First-principles data

Task: estimate the DFT (r2SCAN) result for the (001) facet of FeMn₂N₃ in I4/mmm (remark: on (001), O next to Mn, H to Mn and N).
Answer: barrier to splitting gaseous H2O in r2SCAN 0.01 eV, barrier to splitting adsorbed H2O in r2SCAN 0.41 eV and transition-state energy for splitting H2O in r2SCAN 0.01 eV

Task: estimate the DFT (r2SCAN) result for the (11-20) surface of ErBiO3 in R3c (remark: on (11−20), with the saddle 1.12 eV below the gas).
Answer: barrier to splitting gaseous H2O in r2SCAN 0.00 eV

Task: estimate the DFT (r2SCAN) result for the (001) facet of Ba₄O₁₀RuSn₂ in I4/mmm (remark: on (001), with the saddle 0.72 eV below the gas).
Answer: barrier to splitting gaseous H2O in r2SCAN 0.00 eV